Calculated properties

With r2SCAN, we obtain for rhombohedral ZnCuNiBa (R3m) a mean Bader basin volume V_Bader of Ba of 29.7 Å3, a mean Bader basin volume V_Bader of Ni of 18.7 Å3, a mean Bader basin volume V_Bader of Cu of 18.4 Å3 and a mean Bader basin volume V_Bader of Zn of 18.7 Å3.
With r2SCAN, we obtain for monoclinic BiTlKF6 (P21/c) an E_f of -2.51 eV per atom.
Calculations on Zn4Ta2O9 (P-3c1) with r2SCAN yield an E_hull of 31 meV atom⁻¹, an E_coh of 5.46 eV per atom, a crystallographic density Dx of 7.77 g/cm³ and a ΔHf (incl. SOC) of -2.298 eV per atom.
With BEEF-vdW, we obtain for Sr substituting for Ba in BaMnCO3F2 (P63/m) (1 in 6) (remark: doubtful: it includes the strain energy of another functional's geometry) an energy of substitution of 0.50 eV.